{"compound": "SrLaMgRuO6", "space_group": "Pc", "method": "r²SCAN and HSE06", "band center of the strongest IR absorption [cm^-1]": 583, "infrared intensity I_IR of the strongest IR-active phonon [km/mol]": 1188, "IR intensity summed over all modes [km/mol]": 10108, "ω_LO,max [cm^-1]": 741}